First-principles data

Zr2NiRuSb2 in I-42d
functional: r²SCAN+SOC
remark: The undoped crystal's own electrons and holes change the coefficient by 10 μV/K or more up to 10¹⁸ per cm³ at 600 K and up to 10¹⁹ at 900 K, and the second set's often at heavier doping and lower temperature too. Those values, of which some even have their sign reversed, hang on the gap, and on giving electrons and holes the same relaxation time. HSE06 gives these bands a gap of 0.83 eV
Seebeck coefficient along a at zero doping and T = 600 K: -133 μV/K
Seebeck coefficient along a at zero doping and T = 900 K: -136 μV/K
intrinsic Seebeck coefficient along the c axis at 300 K: 338 μV/K
intrinsic Seebeck coefficient along the c axis at 600 K: 96 μV/K
intrinsic Seebeck coefficient along the c axis at 900 K: 19 μV/K

hexagonal BN, Be incorporated on the B sublattice neighboring the H interstitial (Be_B–H_i)
functional: HSE06 hybrid DFT
metastable (0/-) level relative to the valence band maximum: 5.22 eV
metastable (0/-) level's depth below the conduction band minimum: 0.33 eV
metastable (-/2-) level relative to the valence band maximum: 3.24 eV
metastable (-/2-) level's depth below the conduction band minimum: 2.31 eV

Sr2AlGeP in P21/m
functional: r²SCAN+rVV10 shifted to the HSE06 gap
real part of the refractive index for E ∥ b at 589 nm: 3.23
refractive index n for 589 nm light polarised almost normal to the a–b plane: 3.40
principal refractive index at 589 nm (7° from a): 3.85

Sr3Sn4Sb in I4/mcm
functional: r2SCAN meta-GGA
volume-normalized absorption cross section of a small nanosphere in water (400–700 nm): 16 μm²/μm³
volume-normalized absorption cross section of a small nanosphere in water (700–1350 nm): 4.3 μm²/μm³

SrCa2Cu2Ge2 in R-3m
functional: r2SCAN meta-GGA
mean Bader atomic volume of strontium: 20.2 Å3
mean Bader atomic volume of calcium: 15.9 Å3
mean Bader atomic volume of copper: 22.4 Å3
mean Bader atomic volume of germanium: 33.8 Å3

As2Se2S in C2/m
functional: r2SCAN meta-GGA
r2SCAN λep at a hole doping of 0.1 h⁺/atom: 0.69
Allen–Dynes log-average phonon frequency (0.1 holes/atom, r2SCAN): 9.5 meV
anisotropic Tc at a doping of 0.1 holes per atom (r2SCAN): 3.8 K
r2SCAN Tc for p-type doping of 0.1 holes per atom: 3.4 K

Rb2MnI6 in Fm-3m
functional: r²SCAN+U+rVV10
volume-normalized absorption cross section of a small nanosphere in water (400–700 nm): 5.5 μm²/μm³
volume-normalized absorption cross section of a small nanosphere in water (700–1350 nm): 21 μm²/μm³

BaPt4Ge in C2/m
functional: r2SCAN meta-GGA
interband contribution to ε2 at 0.5 eV: 62
interband contribution to ε2 at 0.75 eV: 46
interband contribution to ε2 at 1 eV: 43
interband contribution to ε2 at 1.25 eV: 36
interband contribution to ε2 at 1.5 eV: 27
interband contribution to ε2 at 2 eV: 20

BaCd4Al12Te3Se6S12 in Fmm2, neutral Cd vacancy defect (Vac_Cd)
functional: r2SCAN meta-GGA
vacancy-induced Δμ_tot: 0.00 μB

orthorhombic Cu2ZnSiS4, Zn on the Si site (Zn_Si), in the growth that favours it most
functional: r²SCAN with HSE06 band edges
defect formation energy of the 0 charge state for EF at the valence band edge: 2.58 eV
defect formation energy of the -1 charge state for EF at the valence band edge: 2.76 eV
defect formation energy of the -2 charge state for EF at the valence band edge: 3.36 eV

RbUOSe2 in P21/m
functional: r²SCAN+rVV10
rubidium 4p occupation number per atom: 6.0
rubidium 4p band centre (filled states only, valence band top at zero): -10.13 eV
uranium 6d occupation number per atom: 2.1
uranium 6d band centre (filled states only, valence band top at zero): -3.07 eV
uranium 5f occupation number per atom: 2.7
uranium 5f band centre (filled states only, valence band top at zero): -1.25 eV

C4H14Cl4CuN2 in P21/c
functional: r²SCAN+rVV10
carbon 2p occupation number per atom: 3.0
carbon 2p band centre (filled states only, valence band top at zero): -5.05 eV
chlorine 3p occupation number per atom: 5.6
chlorine 3p band centre (filled states only, valence band top at zero): -1.95 eV